{"compound": "Ca2Hf7O16", "space_group": "R-3", "method": "GW (G0W0@r2SCAN)", "computed energy band gap [eV]": 6.5}
{"compound": "GaFe4Sc", "space_group": "F-43m", "system": "spins parallel", "method": "r²SCAN", "computed energy band gap [eV]": 0.0}
{"compound": "uranium(IV) oxide", "space_group": "Fm-3m", "method": "r2SCANh", "computed energy band gap [eV]": 1.8, "experimental value": "band gap = 2.3 eV"}
{"compound": "MnLi3O2F2", "space_group": "Cmmm", "method": "HSE", "computed energy band gap [eV]": 4.8}
{"compound": "Cu3Mo4YO12", "space_group": "Im-3", "method": "optB88-vdW", "computed energy band gap [eV]": 0.0}
{"compound": "SrSnO3", "space_group": "R-3", "method": "HSE", "computed energy band gap [eV]": 4.5, "experimental value": "SrSnO3 (perovskite, Pnma): optical gap = 4.06 eV"}
{"compound": "SnCdS2", "space_group": "P4/mmm", "system": "on the lattice of CdPbS2", "method": "optB88-vdW", "computed energy band gap [eV]": 0.0}
{"compound": "Li2SiN2", "space_group": "I4/mmm", "system": "on the lattice of Li2CN2", "method": "GW (G0W0@PBE)", "computed energy band gap [eV]": 1.7}